{"compound": "LaAg2Al4", "space_group": "Cmmm", "method": "r2SCAN", "average La Bader charge [e]": 1.52, "average Ag Bader charge [e]": -1.70, "average Al Bader charge [e]": 0.47}